First-principles data

4H-Ag in P63/mmc, -4.5% biaxial strain in the (0001) plane
functional: r2SCAN
product of resistivity and electron mean free path in the ab plane: 7.968 10⁻¹⁶ Ω m²
ρλ product along [001]: 8.934 10⁻¹⁶ Ω m²
⟨σ∥⟩ (tension positive): -12.82 GPa

Nb2W2CN in P4mm
functional: PBEsol
product of resistivity and electron mean free path in the ab plane: 10.23 10⁻¹⁶ Ω m²
ρλ product along [001]: 19.45 10⁻¹⁶ Ω m²
Hill-averaged Poisson ratio: 0.265
longitudinal acoustic velocity (polycrystalline average): 6.555 km s⁻¹
transverse wave speed cT in a polycrystalline solid: 3.705 km s⁻¹
θD^el: 528.3 K

cubic NbC, under biaxial strain of +2% in the (001) plane
functional: PBE
product of resistivity and electron mean free path in the ab plane: 7.397 10⁻¹⁶ Ω m²
ρλ product along [001]: 7.257 10⁻¹⁶ Ω m²
elastic strain energy: 19.16 meV atom⁻¹
⟨σ∥⟩ (tension positive): 13.16 GPa

TiAgAl₂ in P3m1
functional: r2SCAN
product of resistivity and electron mean free path in the ab plane: 10.43 10⁻¹⁶ Ω m²
ρλ product along [001]: 14.71 10⁻¹⁶ Ω m²

Nb₃CN₂ in I4/mmm
functional: r2SCAN
product of resistivity and electron mean free path in the ab plane: 4.905 10⁻¹⁶ Ω m²
ρλ product along [001]: 13.45 10⁻¹⁶ Ω m²
Hill-averaged Poisson ratio: 0.258
longitudinal acoustic velocity (polycrystalline average): 7.986 km s⁻¹
transverse wave speed cT in a polycrystalline solid: 4.559 km s⁻¹
θD^el: 678.9 K

Cu in Fm3̄m, ε_biax = +1.6% in the (001) plane, all other strains zero
functional: PBE
product of resistivity and electron mean free path in the ab plane: 6.884 10⁻¹⁶ Ω m²
ρλ product along [001]: 6.944 10⁻¹⁶ Ω m²
elastic strain energy: 4.624 meV atom⁻¹
⟨σ∥⟩ (tension positive): 4.200 GPa

hcp Re in P63/mmc
functional: PBEsol
product of resistivity and electron mean free path in the ab plane: 6.839 10⁻¹⁶ Ω m²
ρλ product along [001]: 4.479 10⁻¹⁶ Ω m²

D022 TiAl₃
functional: PBEsol
product of resistivity and electron mean free path in the ab plane: 14.09 10⁻¹⁶ Ω m²
ρλ product along [001]: 15.17 10⁻¹⁶ Ω m²

Ta in Im3̄m, ε_biax = +1% in the (001) plane, all other strains zero
functional: r2SCAN
product of resistivity and electron mean free path in the ab plane: 4.470 10⁻¹⁶ Ω m²
ρλ product along [001]: 4.333 10⁻¹⁶ Ω m²
elastic strain energy: 4.992 meV atom⁻¹
⟨σ∥⟩ (tension positive): 4.199 GPa

YGa2 in P6/mmm, at 1 GPa
functional: PBEsol
product of resistivity and electron mean free path in the ab plane: 13.15 10⁻¹⁶ Ω m²
ρλ product along [001]: 17.29 10⁻¹⁶ Ω m²

TaSiC₂ in P4̄m2
functional: LDA
product of resistivity and electron mean free path in the ab plane: 9.476 10⁻¹⁶ Ω m²
ρλ product along [001]: 15.01 10⁻¹⁶ Ω m²

TaSiB₂ in R3̄m, at the lattice parameters of TaSiC₂
functional: PBEsol
product of resistivity and electron mean free path in the ab plane: 6.105 10⁻¹⁶ Ω m²
ρλ product along [001]: 6.990 10⁻¹⁶ Ω m²